We ran r2SCAN+U on LiMg2NiO4 (space group P4/mmm) and found that its theoretical density is 4.23 g/cm³, its energy above the lowest-energy combination of other phases is 100 meV per atom and its DOS at the Fermi level is 0.30 per eV per atom.
We ran DFT (r2SCAN) on uranium diboride (UB2) (space group P6/mmm) and found that its theoretical density is 12.90 g/cm³, its energy above the lowest-energy combination of other phases is -128 meV per atom, its cohesive energy per atom is 6.55 eV/atom and its DOS at the Fermi level is 0.66 per eV per atom. When it is measured, the density is 12.71 g/cm³ (AlB2 type, theoretical (X-ray) density) and the cohesive energy is 430.3 kcal/mol (derived from formation enthalpy at 298 K).
When molybdenum monoarsenide (MoAs) (space group I41md) is calculated with DFT (LDA), the theoretical E_gap is 0.00 eV.
When cesium manganese vanadium oxide (CsMnVO4) (space group P1) is calculated with r2SCAN+U, the formation energy per atom is -2.29 eV/atom.
When silver antimonide (Ag3Sb) (space group Pmm2) (-0.5% biaxial strain in the (001) plane) is calculated with DFT-PBE, the theoretical E_gap is 0.00 eV. When unstrained Ag3Sb (phase not stated) is measured, the band gap is 0 eV (metallic, no gap).
We ran DFT-PBEsol on ordered PbS0.2Se0.8 (space group R-3m) and found that its theoretical density is 8.259 g/cm³, its mean nearest-neighbour (NN) spacing is 3.022 Å, its a is 4.286 Å, its unit-cell parameter c is 52.48 Å and its average of the 6 shortest interatomic distances from the Pb site is 3.031 Å.
When rubidium sodium nickel oxide (RbNaNiO3) (space group C2/c) is calculated with DFT (r2SCAN), the maximum on-site magnetic moment is 1.10 μB, the magnetisation μ0M is 0.00 T and the energy advantage of parallel spin alignment over the best alternative arrangement is -25 meV per magnetic atom.
We ran hybrid DFT (HSE06) on MgIn2SnP4 (space group P-42m) and found that its theoretical minimum vertical gap between the valence and conduction bands is 1.46 eV.